crystal  symmetry  case  method  result
Ge1 Si4 Sn1  #156  uniaxially strained by +1.6% along [0001]  hybrid DFT (HSE06)  E(ε) − E(0) 2.944 meV/atom; uniaxial tensile stress (negative in compression) 2.571 GPa
lead gallium neptunium chloride (PbGaNpCl6)  #163  -  r²SCAN+U  energy above the convex hull 106 meV/atom; ρ 4.11 g/cm³
cesium manganese telluride (Cs2MnTe2)  #72  -  r²SCAN+rVV10 and HSE06  highest LO frequency of the IR-active modes 199 cm⁻¹
Mg2LiTlSe4  Cm  -  DFT (r2SCAN)  calculated minimum direct band gap 0.863 eV